Simulation summary

crystal & space group & system & theory & remark & result \\
\hline
Ca4Al2(CO3)(OH)12·5H2O & P1 & - & r2SCAN and r2SCAN+rVV10 & signs depend on the cell's orientation & r53 Pockels coefficient 0.43 pm/V; r11 Pockels coefficient -0.32 pm/V; r61 Pockels coefficient -0.30 pm/V; r12 Pockels coefficient -0.27 pm/V; r52 Pockels coefficient -0.26 pm/V; r22 Pockels coefficient -0.22 pm/V \\
rhombohedral MgHg$_{4}$SSe$_{4}$ & R3m & - & PET-OMAD-S (machine-learned potential) & - & volume 27.5 Å³ per atom \\
orthorhombic ScAuO$_{3}$ & Cmmm & - & SCAN+rVV10 & - & harmonic mean of the directional hole effective masses 2.068 mₑ \\
cubic TlHg$_{2}$PaCl$_{6}$ & Fm-3m & - & r2SCAN+rVV10 & - & ΔE$_{f}$ -1.46 eV/atom \\
Sc2FeCo5B2 & P4/mbm & - & r2SCAN & - & closest Co–B contact distance 2.07 Å; closest Fe–Co contact distance 2.47 Å; closest Sc–B contact distance 2.49 Å \\
triclinic C$_{18}$H$_{20}$O$_{2}$ & P-1 & - & r2SCAN+rVV10 & - & closest H–O contact distance 0.97 Å; closest C–H contact distance 1.08 Å; closest C–O contact distance 1.35 Å; minimum C–C interatomic distance 1.39 Å \\
rhombohedral Na$_{6}$PtGe$_{2}$ & R-3m & - & r2SCAN & - & electronic DOS at the Fermi energy 0.20 per eV per atom \\
ZnGaAsS & R3m & holes & r2SCAN+SOC & - & maximum power factor divided by relaxation time at room temperature with a Seebeck coefficient magnitude of at least 100 μV/K 3.9 ×10¹⁰ W/(m K² s) \\
monoclinic K$_{2}$BiSbO$_{4}$ & C2 & - & evGW0@PBEsol & - & theoretical direct band gap 3.128 eV \\
monoclinic Tl$_{2}$Cu$_{2}$CrSe$_{4}$ & C2/m & - & r2SCAN & - & ρλ along the worst axis 75.1 ×10⁻¹⁶ Ω m²; degree of transport spin polarisation 16 % \\
cubic Rb$_{2}$LiMoF$_{6}$ & Fm-3m & - & r2SCAN+U & - & total magnetic moment per atom 0.00 Bohr magnetons per atom \\
CsScSe2 & C2/c & - & PBEsol & - & static ε$_{r}$ 8.7 \\